With r2SCAN, we obtain for ordered YNi<sub>2</sub>Sn<sub>0.5</sub>Ge<sub>1.5</sub> in P-4m2 an avg. Bader charge (Y) of 1.75 e, an avg. Bader charge (Ni) of -0.55 e, an avg. Bader charge (Sn) of 0.10 e and an avg. Bader charge (Ge) of -0.46 e.
Calculations on AlTi3N4 in Pm-3m with r2SCAN yield a phonon cutoff energy of 81 meV.